formula	space group	functional	result
Mg₂AgZnHg₂	C2/m, no. 12	PET-MAD-S 1.6 (machine-learned potential)	unit cell volume 237.3 Å³; number of atoms in the cell 12; volume per atom 19.77 Å³
Mg₃Cu₃S₄Te₂	P3m1, no. 156	PBEsol	unit cell volume (12 atoms) 262.2 Å³; volume per atom 21.85 Å³
KMo₂O₄	P-1, no. 2	r²SCAN+rVV10	unit cell volume (Z = 2) 186.2 Å³; volume per atom 13.30 Å³
MnNi₁₂Zn₃	P4/mmm, no. 123	r2SCAN	unit cell volume (Z = 1) 176.6 Å³
MgIn₂GeAsP₃	Cm, no. 8	HSE06	unit cell volume (Z = 2) 391.4 Å³; volume per atom 24.46 Å³
Hf₃Ag₂AuZn₆	Immm, no. 71	SOGGA	unit cell volume 378.9 Å³; number of formula units Z 2; volume per atom 15.79 Å³
Cs2KCuO2	P42/mnm	r2SCAN	unit cell volume 310.6 Å³; number of atoms in the cell 12; volume per atom 25.88 Å³
RhPdCu₆	P4/mmm, no. 123	PET-OMat-S (machine-learned potential)	unit cell volume (8 atoms) 101.2 Å³; volume per atom 12.64 Å³
Ni₅GaSe₂	I4/mmm, no. 139	r²SCAN+rVV10	unit cell volume 230.5 Å³; number of atoms in the cell 16
MoCo₃Al₂	P4/mmm, no. 123	HSE12	unit cell volume 68.45 Å³; number of atoms in the cell 6; volume per atom 11.41 Å³
Sc₄MoWN₈	F222, no. 22	HSE06	unit cell volume 717.1 Å³; number of formula units Z 4; volume per atom 12.81 Å³
defect chalcopyrite CdGa2S4	I-4	PBE0	unit cell volume 322.1 Å³; number of formula units Z 2
SiAs2	P-4	r²SCAN+rVV10	unit cell volume 457.8 Å³; number of atoms in the cell 21
RaPdP	P2₁/c, no. 14	PBEsol	unit cell volume (12 atoms) 307.0 Å³
monoclinic LaPO₄	-	RPBE	unit cell volume 328.3 Å³; number of formula units Z 4
In₃Ga₃S₂Te₄	Cm, no. 8	rev-vdW-DF2	unit cell volume 740.0 Å³; number of atoms in the cell 24
ordered TaVSi₂As₁.₅P₀.₅	I4mm, no. 107	SevenNet-0 (machine-learned potential)	unit cell volume (24 atoms) 363.7 Å³; volume per atom 15.15 Å³
PbO	P2₁3, no. 198	r2SCAN	unit cell volume 158.3 Å³; number of atoms in the cell 8; volume per atom 19.79 Å³
In₂Pd₃Ge	R-3m, no. 166	SevenNet-0 (machine-learned potential)	unit cell volume (hexagonal axes, 18 atoms) 320.0 Å³; volume per atom 17.78 Å³
K₃(CO₃)F	R-3c, no. 167	r2SCAN	unit cell volume (hexagonal axes) 768.5 Å³; number of formula units Z 6
LiFe₂F₆	P2, no. 3	r²SCAN+U	unit cell volume 203.9 Å³; number of atoms in the cell 18; volume per atom 11.33 Å³
GaAl2Sb2As	P3m1	PBEsol	unit cell volume 162.8 Å³; number of atoms in the cell 6
Al5N2P2As	R3m	r²SCAN+SOC	unit cell volume (hexagonal axes, 30 atoms) 497.1 Å³
InSeCl	P3m1, no. 156	r²SCAN+rVV10	unit cell volume (3 atoms) 79.44 Å³
VPtS₂Se₂	C2/m, no. 12	r²SCAN+D3(BJ)	unit cell volume (24 atoms) 464.0 Å³; volume per atom 19.33 Å³
LuSbO₄	P2/c, no. 13	MACE-MPA-0 (machine-learned potential)	unit cell volume (Z = 2) 153.4 Å³; volume per atom 12.78 Å³
MnP-type PtGe	-	PET-OMat-S (machine-learned potential)	unit cell volume (Z = 4) 134.6 Å³
MgSc2SiSe6	R-3	LDA	unit cell volume (hexagonal axes) 646.9 Å³; number of atoms in the cell 30; volume per atom 21.56 Å³
NiCu₆	R-3m, no. 166	PET-OMat-S (machine-learned potential)	unit cell volume (hexagonal axes) 244.8 Å³; number of atoms in the cell 21
Zn₂SiSe₄	I-42d, no. 122	vdW-DF-cx	unit cell volume 642.4 Å³; number of formula units Z 4; volume per atom 22.94 Å³
4H-ZnSe	P6₃mc, no. 186	SevenNet-l3i5+D3(BJ) (machine-learned potential)	unit cell volume 182.1 Å³; number of formula units Z 4
PbBi₂O₄	R-3m, no. 166	LDA	unit cell volume (hexagonal axes) 393.4 Å³; number of atoms in the cell 21